Calculations on monoclinic AlGaO3 (space group C2/m) with DFT-r2SCAN yield a cell volume V of 196.8 Å³ and a number of formula units Z of 4.
Calculations on the Sc-Rh-Pd compound Sc5Rh4Pd (space group P4/mmm) with MACE-MPA-0 (machine-learned potential) yield a cell volume V (10 atoms) of 170.5 Å³.
With r²SCAN+rVV10, we obtain for BaSr2P2O8 (space group R-3m) a cell volume V (hexagonal axes) of 512.9 Å³, a number of formula units Z of 3 and a volume per atom of 13.15 Å³.
Calculations on SrAsS3 (space group P1) with r²SCAN+rVV10 yield a cell volume V (10 atoms) of 275.1 Å³.